Simulation summary

Crystal  Symmetry  Theory  Remark  Magnetic moment [μB per atom]
monoclinic Sn5SiO4(PO4)2  P2_1, No. 4  r2SCAN+rVV10  -  0.00
rhombohedral Rb3PSe4  R3c, No. 161  DFT-r2SCAN  -  0.00
monoclinic ZrO2  P2_1/c, No. 14  DFT-r2SCAN  -  0.00
monoclinic (HF)(NOF3)  P2_1, No. 4  r2SCAN+rVV10  -  0.00
trigonal RbSc(SO4)2  P-3c1, No. 165  DFT-r2SCAN  -  0.00
tetragonal SrNi4Si2  I4/mcm, No. 140  DFT-r2SCAN  -  0.00
rock-salt RbCl  Fm-3m, No. 225  DFT-PBE  -  0.00
tetragonal Be2PtS3  P4_2/mmc, No. 131  DFT-r2SCAN  -  0.00
KNO3  R3m  DFT-r2SCAN  -  0.00
RbIO4  I41/a  r2SCAN+rVV10  -  0.00
orthorhombic Rb2CuTaS4  Fddd, No. 70  DFT-PBE  -  0.00
hexagonal Mg4MnO5  P-6m2, No. 187  r2SCAN+U  -  0.00
β-SbBr3  -  r2SCAN+D4  -  0.00
NiSiS  Pca21  DFT-r2SCAN  -  0.00
monoclinic CaY2I6  C2/m, No. 12  DFT-r2SCAN  the magnetic order is undecided  0.22
hexagonal FeNbS2Te2  P-6m2, No. 187  SCAN  -  0.47
trigonal TiCo2Sn2  P-3m1, No. 164  DFT-r2SCAN  -  0.00
tetragonal BaHg2Pb2  I4/mmm, No. 139  DFT-r2SCAN  -  0.00
tetragonal Ba2AgCuO4  I4/mmm, No. 139  DFT-r2SCAN  -  0.00
tetragonal Zn4SbPI2  I-4, No. 82  DFT-r2SCAN  -  0.00
tetragonal KAgO  I4/mmm, No. 139  DFT-r2SCAN  -  0.00
Sc2IrO6  P312  DFT-r2SCAN  -  0.00
monoclinic CsBiO2  C2/c, No. 15  DFT-r2SCAN  -  0.00
RbKAu2Te2  Amm2  r2SCAN+rVV10  -  0.00